Simulation summary

NbIrTiAl (space group F-43m); DFT-LDA (remark: not the ground state; doubtful); lowest zone-centre optic mode frequency (negative when imaginary): 144.6 1/cm
YCo2P2 (space group I4/mmm), -2.4% biaxial strain in the (100) plane; revTPSS; total magnetic moment per atom: 0.3 μB per atom
KRhNp2S4 (space group Cmcm); r²SCAN; centroid of the occupied Np 5f PDOS (EF = 0): -0.94 eV; number of 3p electrons per sulfur atom in filled states: 4.5; centroid of the occupied S 3p PDOS (EF = 0): -3.87 eV
Y3Mg3PtGa2 (space group P-62m); r²SCAN; reflectance at a wavelength of 450 nm: 53 %; reflectance at a wavelength of 550 nm: 61 %; reflectance at a wavelength of 633 nm: 58 %; reflectance at a wavelength of 650 nm: 57 %